Task: estimate the DFT (LDA) result for FeAl [Pm-3m] (remark: other calculations of this phase find no net moment).
Answer: net magnetic moment 0.67 μB/formula unit

Task: estimate the r2SCAN+rVV10 result for AsIn2LiTe2 [P-4m2].
Answer: net moment per formula unit 0.00 μB

Q: What does PBEsol+U give for CsRbKCrF6 [F-43m] (remark: another spin order may be lower)?
A: The magnetic moment is 3.0 μB/formula unit.

Task: estimate the DFT-r2SCAN result for Er4Mg3Si2 [Cmmm] (remark: 4f moments left out).
Answer: magnetic moment per formula unit 0.00 μB

Q: What does r2SCAN+U give for Cr7Ho8O32Sb [I222] (remark: 4f moments left out)?
A: The total spin moment is 7.00 μB per formula unit.

Task: estimate the r2SCAN+U result for O18Pu5Sr5 [P-1].
Answer: total magnetic moment 0.00 μB/formula unit

Task: estimate the DFT-r2SCAN result for NiScSi3 [Cmmm].
Answer: magnetic moment 0.00 μB per formula unit

Task: estimate the DFT-r2SCAN result for BNb12Si11 [Amm2].
Answer: total magnetic moment per formula unit 0.00 μB

Task: estimate the DFT-r2SCAN result for Co2Ga2Mn [P-3m1].
Answer: magnetic moment per formula unit 0.00 μB

Task: estimate the r2SCAN+rVV10 result for V2Se9 [C2/c].
Answer: total spin moment 0.00 μB per formula unit

Task: estimate the r2SCAN+rVV10 result for Ce4N2Te3 [C2/m].
Answer: magnetic moment per formula unit 0.00 μB

Task: estimate the r2SCAN+rVV10 result for O12TeY6 [R-3].
Answer: net moment m per formula unit 0.00 μB